Q: What does PET-OMat-S (machine-learned potential) give for rhombohedral Al3B2As5 (R3m, no. 160) (+2.4% biaxial (10-10) strain at constant perpendicular cell length)?
A: The min. optical phonon freq. at Γ (imag. as negative) is 56.39 1/cm.